First-principles data

When RuCuAl (space group F-43m) (+3% biaxial strain in the (111) plane) is calculated with PBE, the elastic strain energy is 6.334 meV atom⁻¹ and the mean in-plane stress σ∥ (positive = tensile) is 2.159 GPa.
When KTaO3 (space group Pm-3m) (-0.75% biaxial strain in the (001) plane) is calculated with PBEsol, the elastic strain energy is 2.522 meV atom⁻¹ and the mean in-plane stress σ∥ (positive = tensile) is -3.973 GPa.
When ScAl2N3 (space group P3m1) (+1% uniaxial strain along [0001]) is calculated with PBE, the elastic strain energy is 1.209 meV atom⁻¹ and the uniaxial tensile stress (negative in compression) is 3.243 GPa.
We ran PBE on ordered Sn₀.₂₅Ge₀.₂₅Si₀.₅O₂ (space group P1) (-1.5% biaxial strain parallel to (001)) and found that its elastic strain energy is 2.021 meV atom⁻¹ and its mean in-plane stress σ∥ (positive = tensile) is -0.954 GPa.